Compound  Symmetry  Theory  Result
NaSbTe2  R-3m, no. 166  r²SCAN+rVV10  unit cell volume (hexagonal axes) 372.0 Å³; number of formula units Z 3
Sr2BiTaO6  P4/mmm, no. 123  SevenNet-l3i5 (machine-learned potential)  unit cell volume (Z = 1) 156.4 Å³
Se6I2  C2, no. 5  r²SCAN+rVV10  unit cell volume (16 atoms) 511.4 Å³
Eu4Hf13N21  C2/m  r2SCAN  unit cell volume (Z = 2) 975.8 Å³; volume per atom 12.84 Å³
InGa2Y2ScN6  Amm2, no. 38  PET-OMat-S (machine-learned potential)  unit cell volume (24 atoms) 348.2 Å³; volume per atom 14.51 Å³
MgMn4Si8O22  P1, no. 1  r²SCAN+U  unit cell volume 410.2 Å³; number of atoms in the cell 35
Ni5Cu2  Immm, no. 71  PET-OMat-S (machine-learned potential)  unit cell volume (Z = 2) 154.1 Å³
MgRe2N4  P-3m1  r2SCAN  unit cell volume 73.08 Å³; number of formula units Z 1